Simulation summary

GaAu5Mg2 in I4/mmm by r2SCAN meta-GGA → electronic density of states at the Fermi level N(EF) 0.26 per eV per atom